r2SCAN+SOC gives Ge substituting for Ga in TaNiGa [P31m] (1 in 9) a substitution energy of 0.31 eV.
r2SCAN+rVV10 with HSE06 band edges gives oxygen-site carbon (C(O)) in hexagonal Ta6O13(TeO3)2 [P63/m] (site 12i at 0.06 0.63 0.56) (remark: further charges may be stable) an emission width at 300 K (hole capture at charge -2) of 0.57 eV.
r2SCAN+U and HSE06 gives triclinic BiCoO(AsO4) [P-1] a strongest infrared line of 770 cm-1, a strongest infrared line's intensity of 778 km/mol, a total infrared intensity of 5642 km/mol and a highest polar longitudinal frequency of 879 cm-1.
HSE06 gives Bi3ScO7 [C2221] a calculated band gap of 0.10 eV.
r2SCAN with HSE06 band edges gives tellurium-site bromine (Br(Te)) in orthorhombic ruthenium ditelluride a transition level above valence band (+1/0) of 0.46 eV, a transition level below conduction band (+1/0) of 0.62 eV, a transition level above valence band (0/-1) of 0.80 eV and a transition level below conduction band (0/-1) of 0.28 eV.
r2SCAN+U gives rhombohedral Mg2FeAsO6 [R3] an energy above hull of 80 meV/atom and a density of 4.67 g/cm³.
r2SCAN+rVV10 predicts that glassy (TiO2)0.773(Ta2O5)0.147(La2O3)0.08 (remark: a learned potential made the glass; this method failed its lab check; its conductivities tend to be low) has a Allen-Feldman thermal conductivity (100 K) of 0.420 W/(m K), a Allen-Feldman thermal conductivity (150 K) of 0.606 W/(m K), a Allen-Feldman thermal conductivity (200 K) of 0.743 W/(m K), a Allen-Feldman thermal conductivity (250 K) of 0.842 W/(m K), a Allen-Feldman thermal conductivity (400 K) of 1.01 W/(m K) and a Allen-Feldman thermal conductivity (500 K) of 1.06 W/(m K).
r2SCAN+rVV10 predicts that LiCrP2S6 [C2/c] has a bulk over shear modulus of 1.47, a longitudinal sound speed of 4.39 km/s, a transverse sound speed of 2.62 km/s, a mean sound speed of 2.90 km/s, a Debye temperature of 316 K and a minimum lattice thermal conductivity of 0.72 W/(m K).
r2SCAN+SOC gives electrons in BaCaZnTe3 [Cmcm] a Seebeck coefficient at 600 K (doping 1e+18 per cm³) of -487 μV/K, a Seebeck coefficient at 600 K (doping 1e+19 per cm³) of -292 μV/K and a Seebeck coefficient at 600 K (doping 1e+20 per cm³) of -126 μV/K.
HSE06 predicts that monoclinic K3LaAc2S6 [C2/m] has a calculated band gap of 3.66 eV.
r²SCAN predicts that orthorhombic Sc2Ag3In3 [Pmmm] has a mean Bader basin volume (Sc) of 12.3 Å³, a mean Bader basin volume (Ag) of 22.5 Å³ and a mean Bader basin volume (In) of 23.8 Å³.
the RPA on formation and cohesion (on r2SCAN's orbitals) gives tetragonal strontium hydride iodide [P4/nmm] a cohesive energy by the RPA of 3.06 eV per atom and a formation energy by the RPA of -1.38 eV per atom.
HSE06 gives monoclinic BiCuGe2S6 [C2/c] a calculated least direct gap of 1.99 eV, a calculated band gap with spin-orbit coupling of 1.40 eV and a calculated least direct gap with spin-orbit coupling of 1.53 eV.
r²SCAN gives orthorhombic Sc2Ag2Ga3 [Cmcm] an electrons per atom (filled shells, Sc 3d) of 1.8, a band centre from the Fermi level (filled shells, Sc 3d) of -1.60 eV, an electrons per atom (filled shells, Ag 4d) of 9.7, a band centre from the Fermi level (filled shells, Ag 4d) of -5.44 eV, an electrons per atom (filled shells, Ga 4s) of 1.2 and a band centre from the Fermi level (filled shells, Ga 4s) of -6.87 eV.
r²SCAN gives orthorhombic Yb2O2(CO3) [Cmcm] a hole mass (along b) of 6.3 m_e, a hole mass (along a) of 6.5 m_e and a hole mass (along c) of 32 m_e.
r2SCAN+rVV10 predicts that tetragonal BaCdSbF [P4/nmm] has a distance to the next valence band of 0.00 eV.
HSE06+SOC gives electron transport in monoclinic CsSbS2 [P21/c] a highest power factor over relaxation time (300 K) of 10 ×10¹⁰ W/(m K² s), a highest power factor over relaxation time (600 K) of 18 ×10¹⁰ W/(m K² s) and a highest power factor over relaxation time (900 K) of 22 ×10¹⁰ W/(m K² s).
r2SCAN+SOC gives tetragonal NaZnAs [P4/nmm] (remark: The undoped crystal's own electrons and holes change the coefficient by 10 μV/K or more up to 10¹⁸ per cm³ at 900 K, and the second set's often at heavier doping and lower temperature too. Those values hang on the gap, and on giving electrons and holes the same relaxation time. r2SCAN usually makes a gap too narrow) a undoped conductivity over relaxation time (600 K) of 0.0017 ×10¹⁸ per Ω m s and a undoped conductivity over relaxation time (900 K) of 0.057 ×10¹⁸ per Ω m s.
r2SCAN+rVV10 with HSE06 band edges predicts that Zn on Cd's site in Cd3ZnTe4 [I-42m] (site 4d at 0 0.5 0.25, in the growth that favours it most) has a formation energy with Fermi level in mid gap of 0.04 eV.
r2SCAN with HSE06 band edges gives silicon-site aluminum (Al(Si)) in monoclinic strontium orthosilicate (in the growth that favours it most) a formation energy with Fermi level in mid gap of -0.67 eV.
r2SCAN+U predicts that norbergite-type Fe3BO6 has a Neel temperature of 419 K, a mean field temperature of 761 K, a Curie Weiss temperature of -891 K, a magnon bandwidth of 110 meV, a fastest magnon speed of 14 km/s and a slowest magnon speed of 6.6 km/s. As measured, it has a Néel temperature of 508 K.
r2SCAN+rVV10 predicts that trigonal Ba2CaTe3 [P-3m1] has a shear modulus of 20.4 GPa, a Young's modulus of 51.2 GPa, a Poisson ratio of 0.26, a density of 4.92 g/cm³, a hydrostatic bulk modulus of 35.1 GPa and a universal anisotropy index of 1.2.
r²SCAN gives rhombohedral gadolinium orthogallate [R-3c] a nearest neighbours (Ga–O) of 1.97 Å and a nearest neighbours (Gd–O) of 2.27 Å.
r2SCAN+rVV10 gives a (01-1)-oriented triclinic Bi16O7SF32 surface [P1] a surface energy of 0.52 J/m².
r²SCAN gives rhombohedral In4AlAsP4 [R3m] (remark: doubtful) a lattice thermal conductivity along the c axis at 300 K of 16.17 W/(m K).
r2SCAN+SOC predicts that tetragonal Ta2Rh2InSb [I-42d] (remark: The undoped crystal's own electrons and holes change the coefficient by 10 μV/K or more up to 10¹⁹ per cm³ at 900 K, and the second set's often at heavier doping and lower temperature too. Those values hang on the gap, and on giving electrons and holes the same relaxation time. HSE06 gives these bands a gap of 1.21 eV) has a undoped conductivity over relaxation time (600 K) of 0.0014 ×10¹⁸ per Ω m s and a undoped conductivity over relaxation time (900 K) of 0.043 ×10¹⁸ per Ω m s.
r²SCAN gives cubic Rh2HfSi [Fm-3m] a ratio of the second-greatest to the greatest of the three principal plasma energies of 1, a share of sunlight that a flat surface absorbs of 56 %, a transmittance of daylight through a film 10 nm thick of 39 %, a plasmonic quality −ε1/ε2 at 633 nm of 0.00, a reflectance at 633 nm of 34 % and a contrast of the reflectance between polarisations at 633 nm of 0 points.
r²SCAN predicts that a (001)-oriented orthorhombic molybdenum disilicide surface [Pnma] (outermost layer Mo, subsurface Si) has an outer atoms move out from slab middle (Mo) of -0.11 Å.
r²SCAN gives Bi12SiO20 [I23] a mean on site force constant (Bi) of 225 N/m, a mean on site force constant (Si) of 662 N/m and a mean on site force constant (O) of 171 N/m.
r²SCAN gives hexagonal CaGa2As2 [P63/mmc] (at 600 K) a frequency below which heat is carried (50%) of 67 cm-1 and a frequency below which heat is carried (90%) of 142 cm-1.
r2SCAN+rVV10 predicts that CsGdZnTeSe2 [Cmcm] has a nearest neighbours (Zn–Se) of 2.44 Å, a nearest neighbours (Zn–Te) of 2.71 Å, a nearest neighbours (Gd–Se) of 2.90 Å and a nearest neighbours (Cs–Se) of 3.64 Å.
r2SCAN+rVV10 predicts that SiC (110) (F-43m) grown on cubic Y3Al5O12 (110) has a shortest distance across of 1.61 Å.